Computed values

crystal	symmetry	theory	result
Sc2Se3	R-3c	GGA-PBEsol	unit cell volume (hexagonal axes) 705.0 Å³; number of atoms in the cell 30
CuInSn	R-3m	PET-OMat-S (machine-learned potential)	unit cell volume (hexagonal axes) 400.0 Å³; number of atoms in the cell 18
NbAg4	I4/m	r²SCAN	unit cell volume (10 atoms) 172.5 Å³
HfTi5N6	P-6m2	optB86b-vdW	unit cell volume 118.0 Å³; number of atoms in the cell 12; volume per atom 9.832 Å³
Cu2HgSnTeSe3	Cm	r2SCANh	unit cell volume (Z = 2) 414.2 Å³
Zr2CoNi	P21/m	HSE	unit cell volume 128.5 Å³; number of formula units Z 2
SrNpO4	Cmmm	r²SCAN	unit cell volume (12 atoms) 193.8 Å³
Hf2PtSi2	C2/m	PET-OMat-S (machine-learned potential)	unit cell volume (Z = 4) 336.8 Å³
Si2O3(OH)2	P21	r2SCAN+rVV10	unit cell volume (Z = 2) 206.5 Å³
Ba4Cu	Pm-3m	r²SCAN	unit cell volume 277.9 Å³; number of formula units Z 1
Zn2In2Se3S	P4/mmm	LDA	unit cell volume 161.9 Å³; number of atoms in the cell 8
HfRuCoAl	F-43m	LAK	unit cell volume (16 atoms) 235.4 Å³